Computed values

* GaAl2As3 [P3m1]: PET-MAD-S 1.6 (machine-learned potential) unit cell volume 137.3 Å³, number of formula units Z 1
* La1 Pd5 [F4̄3m, no. 216]: DFT (PBEsol) volume of the unit cell (24 atoms) 419.1 Å³